DFT results

- Cu3ZnTe4 (P-43m): DFT-PBEsol volume of the unit cell (Z = 1) 180.8 Å³